Simulation summary

We ran r2SCAN with spin–orbit coupling on free holes in BiInTe2 (R3m) (remark: The undoped crystal's own electrons and holes change the coefficient by 10 μV/K or more up to 10²⁰ per cm³ at 300 K, up to 10²⁰ at 600 K and up to 10²⁰ at 900 K, and the second set's often at heavier doping and lower temperature too. Those values hang on the overlap, and on giving electrons and holes the same relaxation time. r2SCAN can close a real gap. HSE06 gives these bands no gap) and found that its peak thermoelectric power factor per relaxation time at 900 K for a thermopower magnitude of 100 μV/K or more is 78 ×10¹⁰ W/(m K² s).